Simulation summary

| crystal | method | SFE change per unit solute content [mJ/m² per at.%] | stacking fault energy of the pure metal [mJ/m²] | solute-induced volume change ΔV per solute atom [Å3] |
|---|---|---|---|---|
| Cr in Au | r2SCAN | 1.510 | 32.428 | -1.856 |